Simulation summary

r²SCAN gives Ag2MnGeTe4 (I-42m) a unit cell volume of 502.1 Å³ and a number of formula units Z of 2.
SCAN gives chalcopyrite As2MgSi a unit cell volume of 372.2 Å³ and a number of formula units Z of 4.
HSE gives AlAs6BGa4 (No. 156) a unit cell volume of 255.8 Å³ and a number of formula units Z of 1.
GGA-PBE predicts that Ba2PbHf3O9 (P4/mmm) has a unit cell volume (Z = 1) of 222.1 Å³.
PET-OMat-S (machine-learned potential) predicts that Ag2Pd3Zn (No. 123) has a unit cell volume of 95.11 Å³ and a number of atoms in the cell of 6.
r2SCANh predicts that rocksalt CaSe (No. 225) has a unit cell volume of 209.0 Å³ and a number of atoms in the cell of 8.
r2SCAN+D3(BJ)-ATM predicts that CaCl8Sr3 (No. 139) has a unit cell volume of 654.3 Å³, a number of formula units Z of 2 and a volume per atom of 27.26 Å³.
r²SCAN gives N3Ti4 (No. 139) a unit cell volume of 150.5 Å³ and a number of atoms in the cell of 14.